DFT results

According to r2SCAN+rVV10, interstitial O in Mg2TeSe (R3m) has a relaxation volume of one O interstitial of -7.4 Å³ and a ΔM_tot of the cell on adding one O atom of 0.00 μ_B. According to DFT (r2SCAN), an Oᵢ center in MnP-type IrSi (Pnma) has a relaxation volume of one O interstitial of 10.1 Å³ and a ΔM_tot of the cell on adding one O atom of 0.00 μ_B.